Computed values

| compound | space group | system | functional | remark | result | experiment |
|---|---|---|---|---|---|---|
| ordered CaGa1.5Al2.5 | Ibam | - | DFT (r2SCAN) | - | formation energy -0.34 eV per atom | - |
| LaAuAl | C2/m | - | hybrid DFT (HSE06) | - | density of states N(E) averaged over approximately E_F ± 0.2 eV 0.480 states/eV per atom | - |
| BiSc(BO3)2 | R-3 | at 300 K | DFT (r2SCAN) | - | third- to second-order force ratio F_3/F_2 in percent at classical thermal displacements 14; 4ph percentage of the scattering rate of heat-carrying modes 8; percentage of κ_lat carried by phonon coherences 10 | - |
| ScHf3S6 | C2/m | - | DFT (r2SCAN) | - | perceptual lightness L* 46; a* value 15; b* (CIELAB color) -10; colour coordinate C* (CIELAB) 18 | - |
| ScHf2Zn6 | P6/mmm | - | DFT (r2SCAN) | - | G-modulus 74.9 GPa; E 183 GPa; Poisson's ratio (μ) 0.22; density 8.80 g/cc; inverse volume compressibility 110 GPa; A^U 0.16 | - |
| PtTeSe | P-3m1 | - | HSE06+D3(BJ) | - | calculated band gap 0.00 eV | - |
| Pd5ZnSe | P4/mmm | - | r²SCAN + spin-orbit coupling | The undoped crystal's own electrons and holes change the coefficient by 10 μV/K or more up to 10²¹ per cm³ at 300 K, up to 10²¹ at 600 K and up to 10²¹ at 900 K, and the second set's often at heavier doping and lower temperature too. Those values hang on the overlap, and on giving electrons and holes the same relaxation time. r2SCAN can close a real gap. HSE06 gives these bands no gap | intrinsic Seebeck coefficient along the a axis at 300 K 12 uV/K; intrinsic Seebeck coefficient along the a axis at 600 K 22 uV/K; intrinsic Seebeck coefficient along the a axis at 900 K 29 uV/K; thermoelectric power of the undoped crystal parallel to the c axis at 300 K 16 uV/K; thermoelectric power of the undoped crystal parallel to the c axis at 600 K 33 uV/K; thermoelectric power of the undoped crystal parallel to the c axis at 900 K 44 uV/K | - |
| interface of InGaAs (In content 43.75%) with InAlP (In content 68.75%), (001) orientation, at the in-plane lattice constant of In0.375Ga0.625As | - | - | HSE06 + spin-orbit coupling | - | barrier height for electrons going from In0.4375Ga0.5625As to In0.6875Al0.3125P 0.694 eV; barrier height for holes going from In0.4375Ga0.5625As to In0.6875Al0.3125P 0.570 eV; calculated energy gap of In0.4375Ga0.5625As 0.723 eV; calculated energy gap of In0.6875Al0.3125P 1.99 eV | - |
| Cu2GaSe2S | Cc | - | DFT (r2SCAN) | - | average QTAIM atomic volume of Cu 14.1 Å3; average QTAIM atomic volume of Ga 14.0 Å3; average QTAIM atomic volume of Se 27.6 Å3; average QTAIM atomic volume of S 23.7 Å3 | - |
| W2RhIr | Pmm2 | - | DFT (r2SCAN) | - | density of states at the Fermi level with spin-orbit coupling 0.63 per eV per atom; E_coh (SOC) 6.93 eV per atom | - |
| K3AgCu2Br8 | P-3m1 | - | r²SCAN+U+rVV10 | - | mean atomic volume 30.1 Å3/atom | - |
| Pt6AuSn | P4/mmm | - | DFT (r2SCAN) | - | imaginary part of the dielectric constant due to interband transitions at 3 eV 14; imaginary part of the dielectric constant due to interband transitions at 5 eV 6.1 | - |
| ordered CdTe0.25Se0.75 | R3m | point defect Ho_Cd, Wyck. 3a, frac. coords. 0 0 0.49, most defect-favoring growth limit | r²SCAN+rVV10 with HSE06 band edges | - | formation energy with the Fermi level at midgap 0.63 eV | - |
| Y5Si4 | P21/c | - | DFT (r2SCAN) | - | net magnetization 0.05 Bohr magnetons per atom | - |
| Mn2CrVSe6 | R3 | - | DFT (r2SCAN) | - | Fermi-level DOS projected onto Mn 3d orbitals (per eV per Mn atom) 0.17; Fermi-level DOS projected onto Cr 3d orbitals (per eV per Cr atom) 0.16; Fermi-level DOS projected onto V 3d orbitals (per eV per V atom) 1.37; Fermi-level DOS projected onto Se 4p orbitals (per eV per Se atom) 0.32 | - |
| Sc3O5 | C2/c | - | DFT (r2SCAN) | - | formation energy -3.49 eV per atom | - |
| CaV2O6 | C2/m | - | PBE0 | it relaxed far from the starting structure | static dielectric constant ε_0 9.9 | static permittivity = 10.2 (ceramic, microwave frequency) |
| TlSe-type KInS2 | - | (100) facet, d_slab = 15.4 Å | r²SCAN+SOC | - | surface EA 3.48 eV | - |
| MgMn2SnO6 | R3 | - | r²SCAN+U and HSE06 | - | high-frequency dielectric constant 5.94; ionic dielectric constant ε_ion 8.31; RI 2.44; double refraction 0.110; reflectivity below the band gap 0.175; electronic polarisability 16.1 Å³ per formula unit | - |
| MgRuAl2 | Fm-3m | (110) facet | DFT (r2SCAN) | - | E_vac − E_F 3.88 eV | - |
| CdSb4Te7 | P-3m1 | - | r²SCAN+D4 | - | mean atomic volume 32.2 Å3/atom | - |
| Eu(BF4)Cl | Pmn21 | - | DFT (r2SCAN) | - | average QTAIM atomic volume of Eu 18.6 Å3; average QTAIM atomic volume of B 1.0 Å3; average QTAIM atomic volume of Cl 26.8 Å3; average QTAIM atomic volume of F 13.4 Å3 | - |
| I-4 Ni3P(100) on Fm-3m SnF3(100) | - | - | r²SCAN+rVV10 | this method failed a lab check: work of separation | work of separation W_sep 0.61 J/m^2 | - |
| LiZrCu4 | F-43m | applied [110]–[001] shear of +4.5% | PET-MAD-S 1.6 (machine-learned potential) | - | lowest ω_opt(Γ) (< 0 if imaginary) 115.5 cm⁻¹ | - |